Crystal	Symmetry	System	Method	Remark	Result	measured
HfMo₃N₄	#139	-	DFT-PBEsol	-	lowest optical phonon frequency at Γ (imaginary shown as negative) -304.7 cm⁻¹	-
MnHfCl₆	#163	-	Boltzmann equation in r²SCAN+U+rVV10	without scattering by spins	smallest principal value of the lattice thermal conductivity tensor at 300 K from the Boltzmann transport equation with r²SCAN+U 0.59 W/mK; ratio of maximum to minimum directional lattice thermal conductivity at 300 K from r2SCAN+U with van der Waals corrections 3; directionally averaged κ_L at 300 K (BTE, r2SCAN+U) 1.37 W/mK	-
TaCoAs	P-62m	-	DFT-r2SCAN	-	abs(C_Q) for Co 9.91 MHz; highest pure quadrupole resonance frequency of cobalt 2.10 MHz	-
MgMoN2	P63/mmc	+1.5% biaxial strain in the (0001) plane	DFT-PBEsol	-	ε(0) 16	-
Y₃Pd₂Si₃	#63	(100)-oriented surface, terminated by Y₃Pd₂Si₃ over Y₃Pd₂Si₃	DFT-r2SCAN	-	mean tensile surface stress (τ_11 + τ_22)/2 1.1 N/m	-
calcite (CaCO₃)	-	-	r²SCAN+D3, Reuss's bound, as under hydrostatic pressure	-	bulk modulus K 81 GPa	bulk modulus 69 GPa (calcite, 298 K)
Na₅AgGe₂S₇	#15	-	DFT-r2SCAN	-	m*_DOS (electrons) 0.39 m_0; electron effective density of states (Nc) at 300 K 6e+18 cm⁻³; ΔE to next CB 0.41 eV; m_h* 3.4 m_0; density of states effective mass of holes 3.8 m_0; effective density of states at the valence band edge at 300 K 1.9e+20 cm⁻³	-
LiScNiPb	#216	-	rVV10	without LO-TO splitting	highest optical phonon frequency at Γ 362 cm⁻¹	-